Calculated properties

- monoclinic AgGa11Sn (space group No. 12): r2SCAN meta-GGA unscreened plasma energy of free electrons 7.03 eV, least unscreened plasma energy over polarisations 6.38 eV, lowest plasmon 13.32 eV, plasmonic quality −ε1/ε2 at 633 nm 1.9, sunlight absorbed by an opaque piece 12 %, daylight through a 10 nm film 10 %
- tetragonal BaCa2MgRh (space group No. 123): r2SCAN meta-GGA unscreened plasma energy of free electrons 3.34 eV, least unscreened plasma energy over polarisations 2.94 eV, lowest plasmon 8.30 eV, plasmonic quality −ε1/ε2 at 633 nm 0.20, sunlight absorbed by an opaque piece 48 %, daylight through a 10 nm film 40 %
- NdIrP (space group I41md): r2SCAN meta-GGA unscreened plasma energy of free electrons 3.46 eV, least unscreened plasma energy over polarisations 3.15 eV, lowest plasmon 16.21 eV, sunlight absorbed by an opaque piece 49 %, daylight through a 10 nm film 27 %, width of hyperbolic range 0.00 eV
- trigonal LaRhPdIn (space group No. 164): r2SCAN meta-GGA unscreened plasma energy of free electrons 4.12 eV, least unscreened plasma energy over polarisations 3.15 eV, lowest plasmon 11.06 eV, plasmonic quality −ε1/ε2 at 633 nm 0.18, sunlight absorbed by an opaque piece 41 %, daylight through a 10 nm film 32 %
- Zr5In3S (space group P63/mcm): r2SCAN meta-GGA unscreened plasma energy of free electrons 2.12 eV, least unscreened plasma energy over polarisations 1.83 eV, lowest plasmon 15.26 eV, sunlight absorbed by an opaque piece 48 %, daylight through a 10 nm film 27 %, width of hyperbolic range 0.00 eV
- hexagonal Nb4InSiC2 (space group No. 187): r2SCAN meta-GGA unscreened plasma energy of free electrons 3.49 eV, least unscreened plasma energy over polarisations 2.30 eV, lowest plasmon 18.40 eV, sunlight absorbed by an opaque piece 45 %, daylight through a 10 nm film 21 %, width of hyperbolic range 0.00 eV
- La3Zn2Al3 (space group Cmcm): r2SCAN meta-GGA unscreened plasma energy of free electrons 1.70 eV, least unscreened plasma energy over polarisations 1.57 eV, lowest plasmon 12.37 eV, plasmonic quality −ε1/ε2 at 633 nm 0.06, sunlight absorbed by an opaque piece 41 %, daylight through a 10 nm film 19 %
- cubic Fr3ZnF6 (space group No. 225): r2SCAN meta-GGA unscreened plasma energy of free electrons 1.49 eV, lowest plasmon 0.96 eV, width of clear window above plasmon 0.11 eV, sunlight absorbed by an opaque piece 86 %, daylight through a 10 nm film 94 %, mean interband ε2 from 800 to 2500 nm 0.50
- monoclinic La4Ir2In5 (space group No. 10): r2SCAN meta-GGA unscreened plasma energy of free electrons 3.51 eV, least unscreened plasma energy over polarisations 3.05 eV, lowest plasmon 12.17 eV, plasmonic quality −ε1/ε2 at 633 nm 0.29, sunlight absorbed by an opaque piece 39 %, daylight through a 10 nm film 28 %
- tetragonal Mn2FePd5 (space group No. 139): r2SCAN meta-GGA unscreened plasma energy of free electrons 3.62 eV, least unscreened plasma energy over polarisations 3.40 eV, plasmonic quality −ε1/ε2 at 633 nm 0.03, sunlight absorbed by an opaque piece 38 %, daylight through a 10 nm film 16 %, width of hyperbolic range 0.00 eV
- orthorhombic Pd6Pt5In (space group No. 65): r2SCAN meta-GGA unscreened plasma energy of free electrons 5.00 eV, least unscreened plasma energy over polarisations 4.47 eV, plasmonic quality −ε1/ε2 at 633 nm 0.90, sunlight absorbed by an opaque piece 25 %, daylight through a 10 nm film 22 %, width of hyperbolic range 0.00 eV
- CrB-type HfAl: r2SCAN meta-GGA unscreened plasma energy of free electrons 4.82 eV, least unscreened plasma energy over polarisations 3.55 eV, lowest plasmon 17.16 eV, sunlight absorbed by an opaque piece 46 %, daylight through a 10 nm film 27 %, width of hyperbolic range 0.00 eV
- monoclinic Ba2Zn3Si4 (space group No. 12): r2SCAN meta-GGA unscreened plasma energy of free electrons 2.19 eV, least unscreened plasma energy over polarisations 1.63 eV, lowest plasmon 12.57 eV, sunlight absorbed by an opaque piece 48 %, daylight through a 10 nm film 23 %, width of hyperbolic range 0.00 eV
- YNi4In8 (space group I4/mmm): r2SCAN meta-GGA unscreened plasma energy of free electrons 4.14 eV, least unscreened plasma energy over polarisations 3.97 eV, lowest plasmon 12.81 eV, sunlight absorbed by an opaque piece 42 %, daylight through a 10 nm film 19 %, width of hyperbolic range 0.00 eV
- tetragonal ordered Zr0.5Ti1.5Mn (space group No. 123): r2SCAN meta-GGA unscreened plasma energy of free electrons 3.50 eV, least unscreened plasma energy over polarisations 2.42 eV, lowest plasmon 9.75 eV, sunlight absorbed by an opaque piece 40 %, daylight through a 10 nm film 19 %, width of hyperbolic range 0.00 eV
- tetragonal BaPt4Zn9 (space group No. 140): r2SCAN meta-GGA unscreened plasma energy of free electrons 4.23 eV, lowest plasmon 11.75 eV, plasmonic quality −ε1/ε2 at 633 nm 0.92, sunlight absorbed by an opaque piece 29 %, daylight through a 10 nm film 33 %, width of hyperbolic range 0.00 eV
- LaHfNi4Al2 (space group P-6m2): r2SCAN meta-GGA unscreened plasma energy of free electrons 3.92 eV, least unscreened plasma energy over polarisations 2.18 eV, lowest plasmon 13.88 eV, sunlight absorbed by an opaque piece 42 %, daylight through a 10 nm film 27 %, width of hyperbolic range 0.00 eV
- orthorhombic ordered BaGe0.5Si0.5 (space group No. 38): r2SCAN meta-GGA unscreened plasma energy of free electrons 1.77 eV, least unscreened plasma energy over polarisations 1.26 eV, lowest plasmon 10.65 eV, sunlight absorbed by an opaque piece 61 %, daylight through a 10 nm film 31 %, width of hyperbolic range 0.00 eV
- hexagonal YPdIn (space group No. 189): r2SCAN meta-GGA unscreened plasma energy of free electrons 3.81 eV, least unscreened plasma energy over polarisations 2.98 eV, sunlight absorbed by an opaque piece 45 %, daylight through a 10 nm film 26 %, mean interband ε2 from 800 to 2500 nm 27
- orthorhombic Hf3CuO (space group No. 63): r2SCAN meta-GGA unscreened plasma energy of free electrons 3.53 eV, least unscreened plasma energy over polarisations 2.51 eV, lowest plasmon 15.14 eV, sunlight absorbed by an opaque piece 47 %, daylight through a 10 nm film 26 %, width of hyperbolic range 0.00 eV
- LaAgGa6 (space group P4/mmm): r2SCAN meta-GGA unscreened plasma energy of free electrons 4.43 eV, least unscreened plasma energy over polarisations 3.43 eV, lowest plasmon 13.40 eV, plasmonic quality −ε1/ε2 at 633 nm 0.06, sunlight absorbed by an opaque piece 34 %, daylight through a 10 nm film 18 %
- orthorhombic Y4Pd3Ag (space group No. 25): r2SCAN meta-GGA unscreened plasma energy of free electrons 4.16 eV, least unscreened plasma energy over polarisations 3.10 eV, lowest plasmon 11.72 eV, plasmonic quality −ε1/ε2 at 633 nm 0.26, sunlight absorbed by an opaque piece 41 %, daylight through a 10 nm film 34 %
- Rh2ZrSn (space group I4/mmm): r2SCAN meta-GGA unscreened plasma energy of free electrons 2.85 eV, least unscreened plasma energy over polarisations 2.01 eV, lowest plasmon 14.33 eV, sunlight absorbed by an opaque piece 49 %, daylight through a 10 nm film 16 %, width of hyperbolic range 0.02 eV
- rhombohedral AgAu3Zn4 (space group No. 166): r2SCAN meta-GGA unscreened plasma energy of free electrons 8.78 eV, least unscreened plasma energy over polarisations 8.46 eV, lowest plasmon 11.54 eV, plasmonic quality −ε1/ε2 at 633 nm 1.3, sunlight absorbed by an opaque piece 18 %, daylight through a 10 nm film 32 %